Calculated properties

When holes in Sr2Ca2Bi2S (I4/mmm) is calculated with r2SCAN + SOC (remark: The undoped crystal's own electrons and holes change the coefficient by 10 μV/K or more up to 10¹⁸ per cm³ at 900 K, and the second set's often at heavier doping and lower temperature too. Those values hang on the gap, and on giving electrons and holes the same relaxation time. r2SCAN usually makes a gap too narrow), the Seebeck coefficient (1e+18 cm⁻³ doping, 300 K) is 339 μV/K, the Seebeck coefficient (1e+19 cm⁻³ doping, 300 K) is 168 μV/K and the Seebeck coefficient (1e+20 cm⁻³ doping, 300 K) is 76 μV/K.
When Zr4VIrGa2 (I4/mmm, #139) is calculated with HSE06 hybrid DFT (remark: doubtful: it includes the strain energy of another functional's geometry), the mixing energy relative to Zr5IrGa2 and V5IrGa2 in the I4/mmm structure is -100.5 meV per atom.
We ran r2SCAN+D3(BJ) on C4H12Br4FeP (F-43m, #216) ((001) in-plane biaxial strain of +1%) and found that its V/N is 15.3 A^3/atom.
When the (0001) facet of K2BaMnV2O8 (P-3m1, #164) is calculated with r2SCAN meta-GGA, the surface energy per unit area is 0.70 J/m².
When Na2MnAlH6 (Fm-3m, #225) is calculated with r2SCAN meta-GGA, the V/N is 8.4 A^3/atom.
When BaBe(AsO4)F (Cc) is calculated with r2SCAN + SOC, the magnitude of the valence-band spin splitting is 0.00 meV and the CB spin splitting is 0.00 meV.
We ran r2SCAN+U on Sr2BiNiO6 (P21/c, #14) and found that its Ni–O nearest-neighbor distance is 1.92 Å, its Bi–O nearest-neighbor distance is 2.06 Å and its Sr–O nearest-neighbor distance is 2.51 Å.
When Pd5In3 (Pbam, #55) is calculated with r2SCAN meta-GGA, the Pd–In nearest-neighbor distance is 2.69 Å.